Q: What does r²SCAN give for Cu6FeO8 (Fm-3m)?
A: The mass density is 5.10 g/cc, the E_compound − E_competing phases is 57 meV per atom, the cohesive energy per atom is 4.23 eV/atom and the DOS(EF) is 0.07 per eV per atom.